DFT results

With r²SCAN, we obtain for Sc$_{4}$AsPTe$_{2}$ [P2/m] an electronic DOS at the Fermi energy of 0.46 per eV per atom.